Computed values

r2SCAN+rVV10 shifted to the HSE06 gap run on C14H14O3P2S in P-1 finished: refractive index at 589 nm (at 48° from b) = 1.69, refractive index at 589 nm (at 28° from c) = 1.85, refractive index at 589 nm (at 22° from a) = 1.89
r2SCAN+rVV10 shifted to the HSE06 gap run on C12H14O6 in C2221 finished: refractive index at 589 nm (along a) = 1.70, refractive index at 589 nm (along b) = 1.74, refractive index at 589 nm (along c) = 1.67
r2SCAN shifted to the HSE06 gap run on Ag2CdF4 in Cmmm finished: refractive index at 589 nm (along a) = 1.66, refractive index at 589 nm (along b) = 1.65, refractive index at 589 nm (along c) = 1.68
r2SCAN shifted to the HSE06 gap run on La4SiO8 in Pnma finished: refractive index at 589 nm (along a) = 1.95, refractive index at 589 nm (along b) = 1.93, refractive index at 589 nm (along c) = 1.96
r2SCAN+rVV10 shifted to the HSE06 gap run on Pb3SnBr8 in R-3m finished: refractive index at 589 nm (across c) = 2.36, refractive index at 589 nm (along c) = 2.26
r2SCAN shifted to the HSE06 gap run on KHgF4 in I4/mcm finished: refractive index at 589 nm (across c) = 1.71, refractive index at 589 nm (along c) = 1.84
r2SCAN shifted to the HSE06 gap + spin-orbit coupling run on FrNaPo in P4/nmm finished: refractive index at 589 nm (across c) = 2.51, refractive index at 589 nm (along c) = 2.55
r2SCAN+rVV10 shifted to the HSE06 gap run on Rb2Cd2BiAs in P4mm finished: refractive index at 589 nm (across c) = 3.98, refractive index at 589 nm (along c) = 3.51
r2SCAN+rVV10 shifted to the HSE06 gap run on KBe2PuCl8 in R-3 finished: refractive index at 589 nm (across c) = 1.70, refractive index at 589 nm (along c) = 1.71
r2SCAN shifted to the HSE06 gap run on BaMgO2 in P4/nmm finished: refractive index at 589 nm (across c) = 1.88, refractive index at 589 nm (along c) = 1.93
r2SCAN+U shifted to the HSE06 gap run on Mn2O(PO4) in Pnnm finished: refractive index at 589 nm (along a) = 2.26, refractive index at 589 nm (along b) = 1.82, refractive index at 589 nm (along c) = 2.34
r2SCAN shifted to the HSE06 gap run on NaCuPO4 in P21/c finished: refractive index at 589 nm (at 53° from a) = 1.68, refractive index at 589 nm (along b) = 1.74, refractive index at 589 nm (at 23° from c) = 1.80
r2SCAN shifted to the HSE06 gap run on Sr3(BO3)P in P63/mmc finished: refractive index at 589 nm (across c) = 2.28, refractive index at 589 nm (along c) = 2.16
r2SCAN shifted to the HSE06 gap run on NaCaB5O9 in P21/c finished: refractive index at 589 nm (perpendicular to the ab plane) = 1.56, refractive index at 589 nm (along b) = 1.61, refractive index at 589 nm (along a) = 1.61
r2SCAN shifted to the HSE06 gap run on LiClO4 in Pnma finished: refractive index at 589 nm (along a) = 1.59, refractive index at 589 nm (along b) = 1.60, refractive index at 589 nm (along c) = 1.60
r2SCAN shifted to the HSE06 gap run on Cu2InGaSe4 in I-4 finished: refractive index at 589 nm (across c) = 3.20, refractive index at 589 nm (along c) = 3.15
r2SCAN+rVV10 shifted to the HSE06 gap run on Ca5PbBr12 in C2/m finished: refractive index at 589 nm (perpendicular to the ab plane) = 1.87, refractive index at 589 nm (along b) = 1.92, refractive index at 589 nm (along a) = 1.92
r2SCAN+rVV10 shifted to the HSE06 gap run on Ca3PbCl8 in R-3m finished: refractive index at 589 nm (across c) = 1.84, refractive index at 589 nm (along c) = 1.77
r2SCAN+rVV10 shifted to the HSE06 gap run on MgHg2Cd2Se5 in I-4m2 finished: refractive index at 589 nm (across c) = 2.68, refractive index at 589 nm (along c) = 2.83
r2SCAN shifted to the HSE06 gap run on CsMgRhF6 in Imma finished: refractive index at 589 nm (along a) = 1.65, refractive index at 589 nm (along b) = 1.58, refractive index at 589 nm (along c) = 1.56
r2SCAN shifted to the HSE06 gap run on LiLaOSe in P4/nmm finished: refractive index at 589 nm (across c) = 2.36, refractive index at 589 nm (along c) = 2.29
r2SCAN shifted to the HSE06 gap run on Na2BaSiO4 in I-42m finished: refractive index at 589 nm (across c) = 1.67, refractive index at 589 nm (along c) = 1.71
r2SCAN+rVV10 shifted to the HSE06 gap run on RbKTiCl6 in P312 finished: refractive index at 589 nm (across c) = 1.80, refractive index at 589 nm (along c) = 1.82
r2SCAN shifted to the HSE06 gap run on KCuScF6 in C2 finished: refractive index at 589 nm (at 36° from c) = 1.37, refractive index at 589 nm (at 38° from a) = 1.42, refractive index at 589 nm (along b) = 1.42
r2SCAN+rVV10 shifted to the HSE06 gap run on Sr4Bi2S in Cmce finished: refractive index at 589 nm (along a) = 3.84, refractive index at 589 nm (along b) = 3.35, refractive index at 589 nm (along c) = 3.62
r2SCAN shifted to the HSE06 gap run on TlCdZrF7 in Cmcm finished: refractive index at 589 nm (along a) = 1.64, refractive index at 589 nm (along b) = 1.65, refractive index at 589 nm (along c) = 1.64
r2SCAN+rVV10 shifted to the HSE06 gap run on TlScGeSe3 in P21/m finished: refractive index at 589 nm (at 52° from a) = 3.35, refractive index at 589 nm (at 34° from c) = 3.38, refractive index at 589 nm (along b) = 3.95
r2SCAN shifted to the HSE06 gap + spin-orbit coupling run on RbPbScCl6 in P-31c finished: refractive index at 589 nm (across c) = 1.84, refractive index at 589 nm (along c) = 1.76
r2SCAN+rVV10 shifted to the HSE06 gap run on C30H40Br2O2S2 in P-1 finished: refractive index at 589 nm (at 23° from a) = 1.68, refractive index at 589 nm (at 22° from c) = 1.77, refractive index at 589 nm (at 18° from b) = 1.89
r2SCAN+rVV10 shifted to the HSE06 gap run on Ba8As5H in I-4 finished: refractive index at 589 nm (across c) = 3.61, refractive index at 589 nm (along c) = 4.26
r2SCAN+rVV10 shifted to the HSE06 gap run on Cs3NaTh2S6 in C2/m finished: refractive index at 589 nm (perpendicular to the ab plane) = 2.17, refractive index at 589 nm (along b) = 2.23, refractive index at 589 nm (along a) = 2.23
r2SCAN shifted to the HSE06 gap run on LiAmTi2O6 in Pmc21 finished: refractive index at 589 nm (along a) = 2.22, refractive index at 589 nm (along b) = 2.29, refractive index at 589 nm (along c) = 2.20